## CuCd2GaSe4 in I-42m, No. 121
r2SCAN+rVV10 results
u_rms,∥c(Se, 298 K): 0.110 Å
298 K rms displacement ⟨u_⊥c²⟩^(1/2) of selenium atoms: 0.112 Å

## SbB3O6 in C2, No. 5
r2SCAN+rVV10 results
density: 3.89 g/cm³
energy above the lowest-energy combination of other phases: -23 meV atom⁻¹
cohesive energy Ec: 6.20 eV/atom

## RbAu(N3)4 in C2/c
r2SCAN results
E_hull: 565 meV atom⁻¹
cohesive energy Ec: 3.91 eV/atom
density: 3.31 g/cm³
ΔHf (incl. SOC): 0.487 eV/atom

## Ba3ZrSn2O9 in P-3m1, No. 164
r2SCAN results
E_hull: 0.0 meV atom⁻¹
cohesive energy Ec: 5.79 eV/atom
density: 6.83 g/cm³
ΔHf (incl. SOC): -2.856 eV/atom

## zinc blende ZnSe in F-43m, No. 216, In atom occupying a Zn lattice site (In_{Zn})
DD-RSH-CAM results
trap level Et − Ev (+/0): 3.04 eV
trap depth Ec − Et (+/0): 0.02 eV
experiment: ZnSe (F-43m): defect level below the conduction band = 0.029 eV (for In, donor, optical)

## MgCrF4 in C2/c
r2SCAN+U results
average chromium spin moment with its induced spin polarisation included: 4 μ_B

## YScIn6 in P4/mmm
r2SCAN results
electron–phonon coupling constant λ: 0.50
share of the total EPC constant due to the three lowest-frequency phonon branches: 18 %
superconducting transition temperature: 0.91 K
anisotropic superconducting transition temperature: 0.97 K
critical temperature Tc estimated with McMillan's equation: 1.1 K
critical temperature Tc estimated with the Allen–Dynes equation: 1.1 K

## Ca11ZnC24 in Pm, No. 6
r2SCANh results
atomic volume: 16.1 Å^3/atom

## Hf4MnFe3 in P4/mmm, No. 123
PBEsol results
lattice parameter a: 3.100 Å
length of lattice vector c: 12.42 Å
density: 13.02 g/cm³
average distance from each atom to its closest neighbor: 2.675 Å
shortest interatomic distance d_min: 2.666 Å

## Mg2MnWO6 in P2_1/c, No. 14
r2SCAN+U shifted to the HSE06 gap results
refractive index at 589 nm nearly normal to the ab plane: 2.22
n (λ = 589 nm, E at 9° to a): 2.32
b-axis refractive index at 589 nm: 2.34

## RhAsS in Pca2_1, No. 29
r2SCAN results
centre of the most intense infrared absorption band: 254 cm⁻¹
infrared intensity IIR of the strongest IR-active phonon: 149 km/mol
total intensity of the IR-active modes: 599 km/mol
highest polar LO phonon frequency: 386 cm⁻¹

## CaAu2Si2 in I4/mmm
optPBE-vdW results
remark: without LO-TO splitting
highest optical phonon frequency at Γ: 428 cm⁻¹

## Zr3Co2Au in P4/mmm, No. 123
r2SCAN results
nearest-neighbour Zr–Co distance: 2.77 Å
nearest-neighbour Zr–Au distance: 2.97 Å

## GdOs2GeSi in I4mm, No. 107
r2SCAN results
saturation magnetisation μ_0M_s: 0.97 T
degree of spin polarisation at the Fermi energy: -9 %

## HgMnSbI6 in P312, No. 149
r2SCAN+U+rVV10 results
nearest-neighbour Mn–I distance: 2.91 Å
nearest-neighbour Sb–I distance: 3.02 Å
nearest-neighbour Hg–I distance: 3.21 Å

## Al2SiTe in I-42d, No. 122, H at an interstitial site (H_{i})
r2SCAN, against HSE06's band edges results
depth of the donor charge transition level from the CBM: 0.78 eV
acceptor level above the VBM: 0.82 eV
ionization energy of the deepest defect level, measured from the nearer band edge: 0.78 eV
H⁺ interstitial formation energy at the valence band edge: 0.62 eV